First-principles data

| Crystal | Functional | Work of separation [J/m²] | Shortest distance across [Å] | Interface dipole [eV] |
|---|---|---|---|---|
| I4/mmm SrO2(001) on P21/c Mg3P2O8(011) | r²SCAN+rVV10 | 0.468 | 1.95 | -0.878 |
| cubic LuNiSb(110) on top of hexagonal BN(0001) | r²SCAN+rVV10 | 0.393 | 2.96 | 0.925 |